First-principles data

Formula & Space group & Method & Result \\
\hline
Ti2Pd2InGa & P-6m2 & r2SCAN & unit-cell volume (6 atoms) 98.16 Å³ \\
Nb₃CaO₃ & Pm-3m, no. 221 & r2SCAN & cell volume V 87.71 Å³; number of atoms in the cell 7 \\
Mg2Pd3O8 & P63mc & PET-OMAD-S (machine-learned potential) & volume of the conventional unit cell 287.9 Å³; number of atoms in the cell 26; volume per atom 11.07 Å³ \\
Ni₃Ir & R-3m, no. 166 & PBE & conventional cell volume (hexagonal axes, Z = 3) 145.9 Å³; volume per atom 12.16 Å³ \\
GaAl₃Y₄O₁₂ & P-1, no. 2 & MACE-MPA-0 (machine-learned potential) & volume of the unit cell (20 atoms) 214.5 Å³ \\
Sc₂SeS & R-3m, no. 166 & MS-PBEl & conventional cell volume (hexagonal axes) 233.0 Å³; number of atoms in the cell 12 \\
In₂CdSe₂S₂ & C2, no. 5 & PBEsol & volume of the conventional unit cell (14 atoms) 374.0 Å³ \\
MoGa15Ge4Sb8Te4 & P1 & r²SCAN+rVV10 & conventional cell volume 877.1 Å³; number of formula units Z 1 \\
Pt₂MgY & Fm-3m, no. 225 & r2SCAN & unit cell volume 299.4 Å³; number of formula units Z 4 \\
Ga₂TeSe & R3m, no. 160 & PBEsol+D3 & cell volume V (hexagonal axes, 12 atoms) 322.3 Å³ \\
Au6InAl & P4/mmm & MACE-MPA-0 (machine-learned potential) & unit cell volume 144.6 Å³; number of formula units Z 1 \\
Ti2Ni4ZnAl & P-3m1 & optB88-vdW & cell volume (Z = 1) 106.2 Å³ \\
C₂FNO & P-1, no. 2 & HSE06+D3 & unit cell volume 157.8 Å³; number of atoms in the cell 10; volume per atom 15.78 Å³ \\
Co₃CuCa₂Sr₂O₁₂ & Pm, no. 6 & r²SCAN+U & unit cell volume 436.0 Å³; number of atoms in the cell 40 \\
NbTaMoC₃ & I4mm, no. 107 & r2SCAN & unit-cell volume 131.1 Å³; number of formula units Z 2 \\
BAl₃As₄ & Amm2, no. 38 & GFN1-xTB (tight binding) & volume of the unit cell 311.3 Å³; number of formula units Z 2 \\